When Cu15Si4-type Li15Ge4 is calculated with r²SCAN, the planar-surface α_s is 58 %, the localised surface plasmon Q factor (−ε_1/ε_2) for 555 nm light is 0.00, the reflectance R at λ = 555 nm is 44 %, the daylight transmittance at a film thickness of 10 nm is 32 %, the reflectance difference between polarizations at 555 nm is 0 points and the ratio of the two largest principal plasma energies (smaller/larger) is 1.

We ran r²SCAN on CrB-type TaB and found that its planar-surface α_s is 42 %, its localised surface plasmon Q factor (−ε_1/ε_2) for 450 nm light is 0.00, its reflectance R at λ = 450 nm is 45 % and its reflectance difference between polarizations at 450 nm is 7 points.